[PBE+D3(BJ)] MgCdZn2Te4 (space group Cm): cell volume V = 491.8 Å³, number of formula units Z = 2, volume per atom = 30.74 Å³
[DFT (LDA)] Al4N2PAs (space group P-42m): unit cell volume (8 atoms) = 118.4 Å³
[DFT-r2SCAN] KSr2NF2 (space group P-3m1): cell volume = 113.0 Å³, number of formula units Z = 1
[DFT-HSE06] W2RuNi (space group P4/mmm): cell volume V = 55.01 Å³, number of formula units Z = 1
[SevenNet-l3i5 (machine-learned potential)] fcc Cu: unit cell volume (4 atoms) = 47.17 Å³
[PET-OMAD-S (machine-learned potential)] AlPb3 (space group Pm-3m): cell volume = 110.4 Å³, number of formula units Z = 1
[DFT-r2SCAN] Sc2Ag3Ga2 (space group Cmmm): volume of the unit cell (14 atoms) = 254.7 Å³, volume per atom = 18.19 Å³
[DFT-r2SCAN] LaFe2PN (space group Cmcm): volume of the conventional unit cell = 290.0 Å³, number of formula units Z = 4, volume per atom = 14.50 Å³
[DFT-PBEsol] alpha-Hf: cell volume = 43.44 Å³, number of atoms in the cell = 2, volume per atom = 21.72 Å³
[MACE-MPA-0 (machine-learned potential)] SrCaMgPAs (space group Cmc21): volume of the conventional unit cell = 516.5 Å³, number of formula units Z = 4
[PET-MAD-S 1.6 (machine-learned potential)] Pb2STe (space group P4/mmm): unit-cell volume (4 atoms) = 124.4 Å³
[DFT-PBEsol] BaSr3Ce2O6 (space group C2): unit cell volume = 401.7 Å³, number of formula units Z = 2, volume per atom = 16.74 Å³
[DFT-r2SCAN] FeO (space group C2/m): cell volume = 38.96 Å³, number of atoms in the cell = 4, volume per atom = 9.740 Å³
[r2SCAN+rVV10] SnSe2 (space group Pca21): cell volume (24 atoms) = 731.8 Å³
[PET-OMat-S (machine-learned potential)] NiPd4Al5 (space group P4/mmm): unit cell volume (Z = 1) = 140.6 Å³
[AM05] CaF2-type CoSi2: volume of the unit cell = 149.1 Å³, number of formula units Z = 4